[SCAN0] p-chloranil (C6Cl4O2), under biaxial strain of +4.5% in the (001) plane, other dimensions fixed: calculated Eg^dir = 3.589 eV